AuRhS2 (R-3m, #166) by r²SCAN -> E_hull 0.0 meV per atom, cohesive energy 4.20 eV atom⁻¹, volumetric mass density 7.96 g cm⁻³, DFT+SOC formation energy -0.497 eV atom⁻¹